Sc2BC2 [I4/mmm] by DFT (r2SCAN) => EFG tensor eigenvalue V_zz for Sc 3.82 ×10²¹ V/m², EFG asymmetry parameter η at the Sc site 0.00, Sc NQCC (absolute value) 20.3 MHz, Sc NQR frequency ν_NQR (highest line) 4.35 MHz, EFG tensor eigenvalue V_zz for B -2.81 ×10²¹ V/m², EFG asymmetry parameter η at the B site 0.00
Ca3MgAu4 [P4/mmm] by DFT (r2SCAN) => n(Au 5d) per atom summed over filled states 9.8, Au 5d-band center vs. E_F (occupied states) -4.78 eV
BaY2Se4 [Pnma] by r2SCAN with spin–orbit coupling => energy separation of the spin-split valence bands 0.00 meV, spin-splitting coefficient α_VB 0.00 eV Å, magnitude of the conduction-band spin splitting 0.00 meV, conduction-band spin-splitting coefficient α 0.00 eV Å
Sr2ZnO3 [Pnma], Li replacing Zn by r2SCAN with HSE06 band edges => unpaired electron number in the q = +1 state 0.00, unpaired electron number in the q = 0 state 1, unpaired electron number in the q = -1 state 0.00
TlPuSn2I8 [P2/m] by r2SCAN+U => formation energy per atom -0.85 eV per atom
SrYOsO6 [P-31c] by DFT (r2SCAN) => Curie temperature (Tc) 172 K, magnetic transition temperature (MFA) 228 K, Θ_CW 228 K, bandwidth of the spin-wave dispersion 177 meV
PbBiO2F [P2_1/m], +1.5% strain along [001], no Poisson relaxation by DFT (r2SCAN) => total (electronic + ionic) dielectric constant 29.2
ThCo9Si2 [I4_1/amd] by DFT (r2SCAN) => average Bader charge of Th 1.80 e, average Bader charge of Co -0.23 e, average Bader charge of Si 0.11 e
Ga4SnO7 [Pmn2_1], Ga-on-Sn antisite by r2SCAN with HSE06 band edges => zero-phonon line for hole capture in charge state -1 2.51 eV, relaxation energy E_rel (hole capture, initial charge -1) 1.27 eV, average phonon energy for hole capture in charge state -1 44 meV, HR factor S, lower limit (h⁺ capture, charge state -1) 28.5, classical nonradiative hole-trapping barrier (defect charge -1 before capture) 0.30 eV, photoluminescence peak energy for radiative recombination of a valence-band hole with the defect in charge state -1 1.24 eV
amorphous O0.6La0.4, Si replacing La by hybrid DFT (HSE06) (remark: this method failed its lab check; a learned potential made the glass; the carrier often lies away from the defect) => σ of ε(+1/0) − E_VBM over sites 0.14 eV, σ of ε(0/-1) − E_VBM over sites 0.17 eV
CsNiHfS3 [P-1] by DFT (r2SCAN) => Ni–S nearest-neighbor distance 2.27 Å, Hf–S nearest-neighbor distance 2.48 Å, Cs–S nearest-neighbor distance 3.47 Å
ZnTe [P6422], +2.25% uniaxial strain along [0001] by DFT-PBEsol => lowest zone-center optical phonon frequency (negative if imaginary) 43.10 cm⁻¹